DFT results

compound, space group, case, theory, remark, result
Y-Pd-Pt-Al compound YPdPtAl, P-3m1, -, DFT-r2SCAN, -, width of the hyperbolic region 0.00 eV; interband ε2 averaged over 800–2500 nm 36
HfCoAs2, P4/nmm, -, DFT-r2SCAN, -, unsigned quadrupole coupling constant (QCC) of Co 5.70 MHz; max. NQR freq. (Co) 1.22 MHz
ScGa2AlN4, Cmmm, "neutral Sc vacancy, 32-atom cell, from the pure elements", SCAN+rVV10, doubtful: it includes the strain energy of another functional's geometry, formation enthalpy 9.02 eV
Li2CaGeSe4, I-42m, -, DFT-r2SCAN, -, average Li Bader charge 0.89 e; average Ca Bader charge 1.56 e; average Ge Bader charge 1.06 e; average Se Bader charge -1.10 e
Ti5CrSb2 (titanium chromium antimonide), I4/mcm, -, DFT-r2SCAN, -, D(EF) with spin-orbit interaction 0.73 per eV per atom
BaPr2Sc2O7, P42/mnm, -, DFT-r2SCAN, -, average Ba Bader charge 1.55 e; average Pr Bader charge 2.17 e; average Sc Bader charge 2.06 e; average O Bader charge -1.43 e
Ni-Cu-In compound Ni5CuIn2, Pbam, -, DFT-r2SCAN, -, number of electrons in occupied 5p states per In atom 2.5; occupied In 5p band centre relative to EF -4.00 eV
Li-Pd-In compound LiPd2In, I4/mmm, -, DFT-r2SCAN, -, "free-carrier plasma energy without interband screening 6.82 eV; minimum principal-axis bare plasma energy ħω_p,min 5.85 eV; plasmonic figure of merit −ε′/ε″ at 633 nm 0.87; solar absorptance αs (opaque) 30 %; light transmittance τv of a 10 nm layer 38 %; width of the hyperbolic region 0.00 eV"
cubic double perovskite Sr2YIrO6, -, -, DFT-r2SCAN, -, Sr 4d PDOS at EF (states/eV/Sr atom) 0.050; Y 4d PDOS at EF (states/eV/Y atom) 0.090; Ir 5d PDOS at EF (states/eV/Ir atom) 1.58; O 2p PDOS at EF (states/eV/O atom) 0.16
Ba2Sr4Sb3O2, I4/mmm, -, r²SCAN+rVV10, -, electric field gradient Vzz at Ba -10.2 ×10²¹ V/m²; Ba-site field-gradient asymmetry parameter 0.00; unsigned quadrupole coupling constant (QCC) of Ba 58.2 MHz; max. NQR freq. (Ba) 29.1 MHz; electric field gradient Vzz at Sr -7.85 ×10²¹ V/m²; Sr-site field-gradient asymmetry parameter 0.24
alpha-quartz SiO2, P3221, substitutional gallium impurity at the silicon site complexed with a substitutional boron impurity at the silicon site, DFT-HSE06, the host may rearrange around B_Si–Ga_Si(0); shallow levels aren't counted, highest charge state in which the defect is stable 0 e
Y-Ir-Al compound Y4IrAl12, Im-3m, -, DFT-r2SCAN, -, small-sphere absorption in water over the 400–700 nm range 13 μm²/μm³; small-sphere absorption in water over the 700–1350 nm range 4.6 μm²/μm³